Simulation summary

[r²SCAN] antiperovskite La3InO [Pm-3m], (221) surface: specific surface energy = 1.04 J/m²